Simulation summary

| formula | symmetry | case | functional | ratio of coherences' conductivity κ_C to total lattice thermal conductivity at 600 K (Boltzmann equation, machine-learned force field) [%] | fractional four-phonon scattering rate Γ_4/Γ_tot of heat-carrying phonons at 600 K from the Boltzmann transport equation (BTE) using an ML interatomic potential [%] | phonon mean free path at 50% cumulative lattice thermal conductivity at 600 K (BTE, machine-learning potential) [nm] |
|---|---|---|---|---|---|---|
| LiNbO3-type MgTiO3 | R3c | temperature: 600 | Boltzmann equation in PET-MAD, on a structure that the potential relaxed and DFT didn't | 14 | 8 | 9.9 |